Calculated properties

LiAlSi (space group P4/nmm) by DFT-PBE => total magnetic moment 0.00 μB/formula unit